I-43d Bi4Ge3O12(100) on Pnna GeAsSe(001) by r2SCAN+rVV10 -> work of separation per unit area 0.16 J/m2, shortest distance across the interface 1.76 angstrom